Simulation summary

r²SCAN run on Na5AlSi2O8 (C2) finished: conventional cell volume (32 atoms) = 396.2 Å³
PBEsol run on Sr2HfTiO6 (P4/mmm) finished: volume of the unit cell = 127.8 Å³, number of atoms in the cell = 10